HSE06+D3 gives C6H2B2Cl2O4 (space group P-1, triclinic) (at 6 GPa) a longest distance from C to its first shell of neighbours of 1.387 Å and a change in volume of -23.36 %.

r2SCAN+D3(BJ) predicts that C3S8 (space group P-1, triclinic) (at 6 GPa) has a longest distance from C to its first shell of neighbours of 1.716 Å and a change in volume of -19.63 %.